Simulation summary

According to r2SCAN, Ni9SnGe2 (#123) has a ρλ along the worst axis of 39.4 ×10⁻¹⁶ Ω m² and a spin polarisation of the current of 8 %.
According to r2SCAN, YRhH3 (#63) has a ρλ along the worst axis of 952 ×10⁻¹⁶ Ω m².
According to r2SCAN, Zn5Al (Amm2) has a ρλ along the worst axis of 12.7 ×10⁻¹⁶ Ω m².
At the r2SCAN level, Zr5Mn (Cmmm) shows a ρλ along the worst axis of 23.3 ×10⁻¹⁶ Ω m².